DFT results

[r2SCAN meta-GGA] cubic NiFe12N4 (space group Im-3): unit-cell volume (Z = 2) = 367.5 Å³, volume per atom = 10.81 Å³
[HSE06 hybrid DFT] orthorhombic Au2Sr2PSb (space group Amm2): unit cell volume = 310.4 Å³, number of formula units Z = 2
[r2SCAN meta-GGA] tetragonal CoCs2H7 (space group P-42m): unit cell volume = 366.0 Å³, number of atoms in the cell = 20
[revTPSS] rhombohedral SrBaICl3 (space group R3m): unit-cell volume (hexagonal axes, 18 atoms) = 642.0 Å³
[GGA-PBEsol] rhombohedral Zn3Hg2S4Te (space group R3m): unit cell volume (hexagonal axes) = 694.0 Å³, number of atoms in the cell = 30, volume per atom = 23.13 Å³
[HSE06 hybrid DFT] ZrPb (space group Cmcm): volume of the conventional unit cell = 195.8 Å³, number of atoms in the cell = 8
[r²SCAN+U] La3CuO6 (space group P2/m): unit cell volume = 148.7 Å³, number of formula units Z = 1, volume per atom = 14.87 Å³
[revPBE+D3] Y5Sn3 (space group P63/mcm): volume of the conventional unit cell = 438.9 Å³, number of formula units Z = 2
[r2SCAN meta-GGA] tetragonal In2Pb3O6 (space group I4/mmm): volume of the unit cell = 353.9 Å³, number of atoms in the cell = 22
[GGA-PBE] orthorhombic Nb3ZrO8 (space group Pmm2): unit-cell volume = 229.4 Å³, number of atoms in the cell = 12
[GGA-PBE] tetragonal HfZrPb2O6 (space group P4mm): conventional cell volume = 147.3 Å³, number of formula units Z = 1, volume per atom = 14.73 Å³
[r2SCAN meta-GGA] Pb2DySbO6 (space group R-3): cell volume (hexagonal axes) = 432.3 Å³, number of formula units Z = 3